Computed values

When Bi2GeTe4 (P-3m1) is calculated with HSE06, the calculated least direct gap is 1.36 eV. Experiment gives Bi2GeTe4 (R-3m) a band gap of 0.18 eV. When AuLiI4 (Pc) is calculated with HSE06, the calculated least direct gap is 1.12 eV. We ran r2SCAN+rVV10 on Ti2O3F2 (Cmmm) and found that its calculated least direct gap is 3.07 eV. When VCsN2 (C2/c) is calculated with HSE06, the calculated least direct gap is 1.93 eV.